Computed values

HSE06 run on amorphous Si40N40O20, point defect Ti_Si (remark: this method failed its lab check in oxides; a learned potential made the glass) finished: site-to-site spread (1σ) of the (0/-1) transition level above the valence band maximum = 0.52 eV, site-to-site spread (1σ) of the (-1/-2) transition level above the valence band maximum = 0.82 eV
GGA-PBEsol run on GaAl5As6 in Pmm2, +2.4% biaxial (001) strain at constant perpendicular cell length finished: strain energy per atom = 12.49 meV atom⁻¹, average in-plane normal stress (+ tensile, − compressive) = 3.511 GPa
PBE0 run on ordered Hf0.5Zr0.5O2 in Pc, Al_Hf–Si_Hf pair, alloy in an ordered configuration (remark: some electrons of Al_Hf–Si_Hf(-3) may be the host's own) finished: transition level ε(−1/−3) measured from the VBM = 5.47 eV
r²SCAN run on Ba2PuO5 in C2/c finished: ΔEf = -3.04 eV atom⁻¹
r2SCAN and HSE06 run on Mg2AlCr3S8 in R-3m finished: static k value = 9.7
r2SCAN with spin–orbit coupling run on rhombohedral CaUO4, electrons in the conduction band (remark: The electrons are so heavy that they may hop rather than move in bands, which the calculation assumes) finished: maximum power factor divided by relaxation time at 300 K = 20 ×10¹⁰ W/(m K² s), maximum power factor divided by relaxation time at 600 K = 21 ×10¹⁰ W/(m K² s), maximum power factor divided by relaxation time at 900 K = 19 ×10¹⁰ W/(m K² s)
EV93 run on Mn3Pb in P63/mmc, under 2 GPa finished: net magnetic moment μ = 2.71 Bohr magnetons per atom
r²SCAN run on Ta2NbW in P4/mmm finished: ε2^inter(3 eV) = 18, ε2^inter(5 eV) = 23
r²SCAN run on TaMnNi in Imma finished: mean Bader effective charge QB of Ta = 0.79 e, mean Bader effective charge QB of Mn = -0.02 e, mean Bader effective charge QB of Ni = -0.77 e
r²SCAN run on LaIrSiN in P4/nmm finished: V/N = 16.6 Å3/atom
r2SCAN shifted to the HSE06 gap run on MgNH in P6/m finished: long-wavelength refractive index = 1.71, ε∞ = 2.93, refractive index n (λ = 589 nm) = 1.75, birefringence in the long-wavelength limit = 0.013, refractive-index anisotropy at 589 nm = 0.026, Abbe value = 24
r2SCAN+U run on Mn2TiO6 in P-31m finished: net magnetic moment μ = 0.00 Bohr magnetons per atom